First-principles data

Crystal  Symmetry  Functional  Mean Bader charge (Yb) [e]  Mean Bader charge (Bi) [e]  Mean Bader charge (Br) [e]
rhombohedral BiBr6Yb  R3, rhombohedral  r2SCAN+rVV10  1.93  1.52  -0.57